DFT results

Formula & Space group & System & Functional & Result \\
\hline
Zr2Co12P7 & P-6 & - & r2SCAN & shear modulus 120 GPa; Young's modulus 306 GPa; Poisson ratio 0.28; density 7.66 g/cm³; hydrostatic bulk modulus 231 GPa; universal anisotropy index 0.01 \\
Ni3Ga5Ge & P3m1 & - & r2SCAN & net moment 0.00 μB per atom \\
antifluorite Li2O (111) on aragonite-type NdBO3 (011) & - & - & r2SCAN+rVV10 & work of separation 1.31 J/m²; shortest distance across 1.81 Å; interface dipole -0.65 eV \\
ordered Cd0.8Hg0.2S0.6Te0.4 & R3m & +4.5% shear strain between [11-20] and [1-100] & r2SCAN & energy relative to the unstrained cell 3.179 meV/atom; shear stress 0.797 GPa \\